{"formula": "IrZnIn2", "sg": "No. 136", "case": "temperature: 600, bands: hse06, carriers: holes, doping: 19", "xc": "AMSET without the carriers' screening of phonons (r2SCAN's bands fitted to HSE06's, with spin-orbit coupling)", "AMSET-calculated hole mobility μh at 600 K [cm²/(V s)]": 67, "μh (AMSET, 600 K, second-best axis) [cm²/(V s)]": 78, "fraction of hole scattering due to polar phonons in the pure crystal at 600 K [%]": 95, "inverse hole lifetime due to polar phonons in the impurity-free crystal at 600 K [per ps]": 44.4, "AMSET-calculated mobility at 600 K for a hole concentration of 10¹⁹ cm⁻³ [cm²/(V s)]": 60, "p-type conductivity at p = 10¹⁹ cm⁻³ and 600 K (AMSET) [S/cm]": 103}